Simulation summary

LAK gives Y3Sc3FeP2 (Amm2) a unit cell volume of 392.6 Å³, a number of atoms in the cell of 18 and a volume per atom of 21.81 Å³.
hybrid DFT (HSE06) gives Au3Cu5 (Cmmm) a unit cell volume of 226.5 Å³, a number of atoms in the cell of 16 and a volume per atom of 14.15 Å³.